Calculated properties

β-MnNi by DFT-PBE (remark: not the ground state) → total magnetic moment 0.00 μB/formula unit
CoFe (space group Cmme) by DFT-r2SCAN (remark: another spin order may be lower) → magnetic moment per formula unit 4.54 μB
K2NiCl4 (space group I4/mmm) by DFT-PBEsol (remark: other calculations of this phase find no net moment) → net moment 0.50 μB/formula unit
In2Cr2F7 (space group Cmmm) by r2SCAN+U+rVV10 → net magnetic moment per formula unit 0.00 μB
FeV2O4 (space group Fd-3m) by PBE+U → magnetic moment 0.00 μB/formula unit
RhMnNi2Se8 (space group C2/m) by rVV10 (remark: not the ground state) → total spin moment 2.68 μB per formula unit
LaMgSn (space group Pnma) by DFT-r2SCAN → total spin moment per formula unit 0.77 μB
CoRe2O8 (space group C2/m) by r2SCAN+rVV10 → net moment per formula unit 0.00 μB
Ba2CuUO6 (space group I4/m) by r2SCAN+U → magnetic moment 0.00 μB/formula unit
NaSr2RhO6 (space group P2_1/c) by DFT-PBEsol (remark: the magnetic order is undecided) → net magnetic moment 0.00 μB/formula unit
Mg3Pd4Sb (space group R-3m) by r2SCAN+rVV10 → magnetic moment 0.00 μB/formula unit
NiGeO4 (space group Cmmm) by DFT-r2SCAN → net magnetic moment per formula unit 0.00 μB
MgLa2FeS6 (space group R-3) by DFT-PBEsol (remark: another spin order may be lower) → magnetic moment 1.85 μB per formula unit
bismuth tribromide (BiBr3) (space group P6_3/m) by HSE06+D3 → net moment 0.00 μB per formula unit
Cr2FeIr (space group Immm) by DFT-r2SCAN → total magnetic moment per formula unit 0.00 μB
Fe2BiSbO8 (space group Immm) by DFT-HSE06 (remark: not the ground state) → magnetic moment per formula unit 10.00 μB
Sc3Ni3SiAs2 (space group P-62m) by DFT-r2SCAN → magnetic moment 0.00 μB per formula unit
Ca2Fe3Al9 (space group C2/c) by DFT-r2SCAN → total spin moment 1.97 μB per formula unit
Ti3Co3Ge2Si (space group P-62m) by DFT (LDA) → net moment per formula unit 0.39 μB
Cs2NaFe3As4 (space group Ibam) by DFT-r2SCAN → magnetic moment per formula unit 0.00 μB
Na3TaS4 (space group Cmc21) by DFT-PBE → net moment 0.00 μB per formula unit
Nb2IrCo (space group R-3m) by BLYP → total spin moment 0.01 μB per formula unit
hexagonal gallium(III) nitride by DFT-HSE06 → magnetic moment 0.00 μB/formula unit
lyonsite-type Li2Ni2Mo3O12 by r2SCAN+U → total magnetic moment 0.00 μB/formula unit
NiTiO3 (space group R3) by vdW-DF2 (remark: another spin order may be lower) → total spin moment 2.0 μB/formula unit
TiNb2C2 (space group R-3m) by DFT-r2SCAN → net magnetic moment 0.00 μB per formula unit
La2RhCu (space group P21/m) by DFT-r2SCAN → total magnetic moment 0.00 μB/formula unit
MgCoGa2 (space group P-42_1m) by DFT-PBE → total spin moment 0.00 μB per formula unit
V2WMoTe8 (space group P-6m2) by DFT-PBE (remark: another spin order may be lower) → magnetic moment per formula unit 1.84 μB
Lu3CuO5 (space group P63/mcm) by DFT-r2SCAN → net moment 0.00 μB/formula unit
SrRhTeO6 (space group P312) by DFT-r2SCAN → net moment 1.00 μB per formula unit
niobium disulphide (NbS2) (space group P6_3/mmc) by r2SCAN+rVV10 → magnetic moment 0.00 μB per formula unit